Formula  Space group  System  Functional  Mobility of electrons at 900 K by AMSET [cm²/(V s)]  Mobility of electrons at 900 K by AMSET along the second-best axis [cm²/(V s)]  Share of polar phonons in the pure crystal's scattering of electrons at 900 K [%]  Rate at which polar phonons scatter electrons in the pure crystal at 900 K [per ps]  Mobility with 10¹⁹ electrons per cm³ at 900 K by AMSET [cm²/(V s)]  Conductivity with 10¹⁹ electrons per cm³ at 900 K by AMSET [S/cm]
beta-vanadium pentoxide  P2$_1$/m, monoclinic  temperature: 900, bands: hse06, carriers: electrons, doping: 19  AMSET without the carriers' screening of phonons (r²SCAN's bands fitted to HSE06's, with spin-orbit coupling)  3  3  99  429.7  3  4